Simulation summary

Formula, Space group, Method, Remark, Alloy formation enthalpy from the C2/m parent compounds GaAl₃N₄ and GaSc₃N₄ [meV per atom]
GaScAl₂N₄, "Cm, no. 8", LDA, doubtful: it includes the strain energy of another functional's geometry, 42.73